Computed values

At the SevenNet-l3i5 (machine-learned potential) level, hexagonal Gd-Hg-Ga compound GdHgGa in P6₃/mmc, #194 shows a cell volume of 138.6 Å³ and a number of atoms in the cell of 6.
At the r2SCAN level, tetragonal Li₂TlPO₄ in I4̄2m, #121 shows a volume of the conventional unit cell of 199.9 Å³ and a number of formula units Z of 2.
At the optB86b-vdW level, K2Ag2ThS4 in C2/m shows a volume of the unit cell of 442.3 Å³, a number of formula units Z of 2 and a volume per atom of 24.57 Å³.
According to r2SCAN, tetragonal praseodymium rhodium germanide (PrRh₂Ge₂) in I4/mmm, #139 has a unit cell volume (Z = 2) of 182.8 Å³ and a volume per atom of 18.28 Å³.
At the PET-OMAD-S (machine-learned potential) level, cubic calcium copper silicide (Ca₂CuSi) in Fm3̄m, #225 shows a unit cell volume (16 atoms) of 344.1 Å³ and a volume per atom of 21.50 Å³.
According to HSE06, trigonal niobium molybdenum germanide (NbMoGe₂) in P3m1, #156 has a volume of the unit cell (8 atoms) of 130.1 Å³.
According to AM05, tetragonal titanium oxide (TiO₂) in P4₂/nmc, #137 has a unit cell volume (Z = 2) of 58.36 Å³.
At the r2SCAN level, hexagonal Sc-Pd compound Sc₅Pd₃ in P6₃/mcm, #193 shows a unit cell volume of 314.4 Å³ and a number of atoms in the cell of 16.
According to r2SCAN, monoclinic Li₃BN₂ in C2/m, #12 has a unit cell volume (Z = 2) of 110.5 Å³.
According to r2SCAN, orthorhombic Ta-Nb-Co compound Ta₂Nb₆Co in Immm, #71 has a cell volume V (Z = 2) of 308.2 Å³.
At the r2SCAN level, SrCu2RhN3 in Pm shows a unit-cell volume of 1351 Å³, a number of formula units Z of 11 and a volume per atom of 17.55 Å³.
According to r2SCAN, tetragonal Ni₅GeTe₂ in I4/mmm, #139 has a unit cell volume (16 atoms) of 264.6 Å³.
At the PBE level, rhombohedral Sn-Cu compound SnCu in R3̄m, #166 shows a unit cell volume (hexagonal axes) of 119.6 Å³ and a number of formula units Z of 3.
According to r2SCAN+rVV10, tetragonal strontium bismuth oxide (Sr₅Bi₂O₂) in P4/mmm, #123 has a unit cell volume (9 atoms) of 256.7 Å³ and a volume per atom of 28.52 Å³.
According to PBEsol, cubic Na-Hg compound NaHg₂ in Fd3̄m, #227 has a conventional cell volume (24 atoms) of 603.9 Å³.
At the LDA level, antifluorite Li₂O shows a cell volume of 91.12 Å³ and a number of formula units Z of 4.